Compound, Space group, Functional, High-frequency relative permittivity, Real part of the refractive index, Linear birefringence, Reflectance R (hν < Eg), Electronic polarizability [Å³ per formula unit]
MgMnGaO4, P4122, HSE06, 3.92, 1.98, 0.138, 0.108, 8.53